We ran DFT (r2SCAN) on Al1 Ga1 N1 P1 (P1) and found that its lowest optical phonon at the zone centre (negative if imaginary) is 113.3 cm⁻¹.
We ran r2SCAN+SOC on Ge1 Sc2 Te4 (C2/m) (remark: The undoped crystal's own electrons and holes change the coefficient by 10 μV/K or more up to 10¹⁹ per cm³ at 600 K and up to 10²⁰ at 900 K, and the second set's often at heavier doping and lower temperature too. Those values, of which some even have their sign reversed, hang on the gap, and on giving electrons and holes the same relaxation time. r2SCAN usually makes a gap too narrow. HSE06 gives these bands a gap of 0.66 eV) and found that its undoped Seebeck coefficient (best conducting, 600 K) is 32 μV/K, its undoped Seebeck coefficient (best conducting, 900 K) is 42 μV/K, its undoped Seebeck coefficient (second, 300 K) is -304 μV/K, its undoped Seebeck coefficient (second, 600 K) is -107 μV/K and its undoped Seebeck coefficient (second, 900 K) is -41 μV/K.
We ran DFT (r2SCAN) on O3 Sr1 Tc1 (Cmc2$_{1}$) and found that its density is 6.21 g/cm³, its energy above competing phases is 12 meV/atom and its cohesive energy is 5.73 eV/atom.
When amorphous Si60Al26Y8La6 oxynitride with 6% N is calculated with a learned potential, the density is 2.928 g/cm³, the number density is 72.234 atoms/nm³ and the mean coordination of the cations is 4.425.
We ran hybrid DFT (HSE06) on a Sm dopant on a Cu site in Cu4Zr7S16 (R3m, rhombohedral) (on the 3a site, fractional coordinates 0, 0, 0.29) (remark: further charges may be stable; 4f levels left out) and found that its transition level above valence band (+2/+1) is 1.06 eV, its transition level below conduction band (+2/+1) is 0.03 eV, its transition level above valence band (+1/0) is 1.09 eV and its transition level below conduction band (+1/0) is 0.00 eV.
We ran hybrid DFT (HSE06) on Ac1 Na1 Se2 (R-3m) and found that its computed least direct gap is 3.55 eV, its computed band gap with spin-orbit coupling is 2.97 eV and its computed least direct gap with spin-orbit coupling is 3.40 eV.
When B1 Ga1 O4 Sn1 (Pnma) is calculated with DFT (r2SCAN), the field gradient Vzz (Ga) is -7.55 ×10²¹ V/m², the field gradient's asymmetry (Ga) is 0.40, the quadrupole coupling size (Ga) is 31.2 MHz, the highest NQR line (Ga) is 16.0 MHz, the field gradient Vzz (Sn) is -18.8 ×10²¹ V/m² and the field gradient's asymmetry (Sn) is 0.07.
We ran MACE-MPA-0 (machine-learned potential) on KB2NbO6 (R-3) and found that its volume is 13.4 Å³ per atom.
We ran DFT (r2SCAN) on jadarite NaLiHSiB$_{3}$O$_{8}$ and found that its energy above hull is 0.0 meV/atom, its cohesive energy is 5.91 eV/atom and its density is 2.47 g/cm³.
When Ba1 F12 V2 (C2) is calculated with r2SCAN+rVV10 and r2SCAN, the elastic constant (C46) is -0.4 GPa.
We ran r2SCAN+rVV10 on K2 P3 (Fddd) and found that its energy above hull is 0.0 meV/atom, its cohesive energy is 3.06 eV/atom and its density is 2.03 g/cm³.
We ran DFT (r2SCAN) on Ba1 La2 O2 (I4/mmm) and found that its largest atomic moment is 0.24 μB, its magnetisation is 0.00 T, its size of the spin polarisation at Fermi level is 0.00 % and its lead of parallel spins over the best other order is -7 meV per magnetic atom.
We ran DFT (r2SCAN) on Ni1 Pt3 Si8 (Pm-3m) (biaxial ε$_{∥}$ = +2.4%, (110) plane) and found that its density of states within about 0.4 eV of the Fermi level is 0.292 states/eV per atom and its mean in-plane stress, positive in tension is 4.307 GPa.
We ran r2SCAN+rVV10 on Cd1 Ga1 S1 Sb1 (R3m) and found that its shear modulus is 25.9 GPa, its Young's modulus is 67.6 GPa, its Poisson ratio is 0.31, its density is 5.21 g/cm³, its hydrostatic bulk modulus is 57.9 GPa and its universal anisotropy index is 0.86.
We ran DFT (r2SCAN) on C2 Cr3 Ga2 Mo1 (P3m1) and found that its states at the Fermi level is 0.24 per eV per atom.
We ran DFT (r2SCAN) on K1 O6 Sb1 Ti2 (C2/c) and found that its formation energy is -2.62 eV per atom.
We ran r2SCAN+rVV10 on Be1 Na1 Sc1 Te3 (Cmcm) and found that its formation energy is -1.03 eV per atom.
When Cd3O2S (Cc) is calculated with MACE-MPA-0+D3(BJ) (machine-learned potential) (remark: without LO-TO splitting), the highest zone-center phonon frequency is 438 cm⁻¹.
When B8 Fe3 Ta7 (P6/mmm) is calculated with DFT (r2SCAN), the interband ε2 (0.5 eV) is 62, the interband ε2 (0.75 eV) is 46, the interband ε2 (1 eV) is 40, the interband ε2 (1.25 eV) is 36, the interband ε2 (1.5 eV) is 31 and the interband ε2 (2 eV) is 20.
When C$_{8}$H$_{10}$Cl$_{2}$MnN$_{4}$O$_{2}$ (C2/c) is calculated with r2SCAN+rVV10 shifted to the HSE06 gap, the refractive index at long wavelengths is 1.76, the electronic permittivity is 3.11, the refractive index at 589 nm is 1.81, the birefringence at long wavelengths is 0.139, the birefringence at 589 nm is 0.148 and the Abbe number is 17.
We ran r2SCAN+rVV10 on Ni$_{2}$Si(100)/SrH$_{2}$(100) (remark: this method failed a lab check: work of separation) and found that its work of separation is 2.49 J/m².
We ran DFT (r2SCAN) on O6 Sr1 Te1 Ti1 (P312) (for T = 600 K) and found that its lattice thermal conductivity (a) is 3.5 W/(m K), its lattice thermal conductivity (b) is 3.5 W/(m K) and its lattice thermal conductivity (c) is 2.0 W/(m K).
When Cr2 Fe1 Li11 O18 Ti4 (C2/m) is calculated with r2SCAN+U, the shear modulus is 78 GPa and the Young's modulus is 193 GPa.
When PtF$_{3}$ (platinum trifluoride) (R-3) is calculated with DFT (r2SCAN), the cohesive energy with spin-orbit coupling is 3.28 eV/atom.